{"compound": "Ga(IO3)3", "space_group": "P63", "system": "(11-21) surface", "method": "r2SCAN meta-GGA", "surface energy [J m-2]": 0.59}
{"compound": "tetragonal Nb5Ge3", "system": "(211) face", "method": "r2SCAN meta-GGA", "surface energy [J m-2]": 2.09}